Simulation summary

[r2SCAN+rVV10 with HSE06 band edges] Ga4SnSb2Se [I-42m], C replacing Sb, in the growth regime where the defect forms most readily: formation energy with Fermi level in mid gap = 1.67 eV
[r2SCAN+rVV10 with HSE06 band edges] Ba4TiSb4 [P4_2/nmc], K replacing Ba, in the growth regime where the defect forms most readily: formation energy with Fermi level in mid gap = 0.35 eV
[r2SCAN+rVV10 with HSE06 band edges] black phosphorus [Cmce], substitutional N atom, in the growth regime where the defect forms most readily: formation energy with Fermi level in mid gap = 1.73 eV
[r2SCAN with HSE06 band edges] α-magnesium nitride, Li replacing Mg, in the growth regime where the defect forms most readily (remark: further charges may be stable): formation energy with Fermi level in mid gap = 1.42 eV
[r2SCAN+rVV10 with HSE06 band edges] La3CuSiSe7 [P63], Cu vacancy, in the growth that favours it most (remark: further charges may be stable): formation energy with Fermi level in mid gap = -0.04 eV
[r2SCAN with HSE06 band edges] K2LiGaF6 [Fm-3m], Li on the K site, in the growth regime where the defect forms most readily: formation energy with Fermi level in mid gap = 0.71 eV
[r2SCAN with HSE06 band edges] MgO [Fm-3m], Co on Mg's site, in the growth that favours it most: formation energy with Fermi level in mid gap = 0.28 eV
[r2SCAN with HSE06 band edges] Mg2SnGeP4 [I-4], Ge vacancy, in the growth that favours it most: formation energy with Fermi level in mid gap = 1.94 eV
[r2SCAN with HSE06 band edges] Al4CO4 [Cmc21], F on O's site, site 4a at 0 0.44 0.7, in the growth that favours it most: formation energy with Fermi level in mid gap = 0.22 eV
[r2SCAN with HSE06 band edges] 4H-SiC [P63mc], Sn on C's site, site 2b at 1/3 2/3 0.44, in the growth that favours it most: formation energy with Fermi level in mid gap = 7.91 eV
[r2SCAN with HSE06 band edges] ordered Mg0.125Cd0.875O [P3m1], In replacing Cd, 1b site (1/3, 2/3, 0.49), under the growth conditions most favorable for the defect (remark: Its formation energy is below zero at every Fermi level, so either the crystal takes up this defect in bulk, or a competing phase that would limit it isn't listed): formation energy with Fermi level in mid gap = -1.60 eV
[r2SCAN+rVV10 with HSE06 band edges] BiSbTe3 [P2/m], Cr replacing Bi, in the growth regime where the defect forms most readily: formation energy with Fermi level in mid gap = 0.42 eV
[r2SCAN with HSE06 band edges] Cu2MgSiSe3S [Cm], Co replacing Mg, in the growth regime where the defect forms most readily: formation energy with Fermi level in mid gap = 0.38 eV
[r2SCAN+rVV10 with HSE06 band edges] PdGeO4 [C2/m], vacancy on the O sublattice, 4i, frac. coords. 0.11 0 0.38, atomic μ fixed by the host's decomposition phases (remark: further charges may be stable): formation energy with Fermi level in mid gap = 2.14 eV
[r2SCAN with HSE06 band edges] cubic hafnium tungstate, O self-interstitial, in the growth regime where the defect forms most readily: formation energy with Fermi level in mid gap = 2.22 eV
[r2SCAN with HSE06 band edges] Ba2CaTeO6 [Fm-3m], vacancy on the Te sublattice, in the growth regime where the defect forms most readily (remark: further charges may be stable): formation energy with Fermi level in mid gap = 6.43 eV